First-principles data

crystal  space group  theory  theoretical density [g/cm^3]  E_hull (compound itself excluded from the hull) [meV per atom]  cohesive energy [eV atom⁻¹]  D(EF) [per eV per atom]
titanium arsenide  No. 194  r²SCAN  5.90  -156  4.84  0.47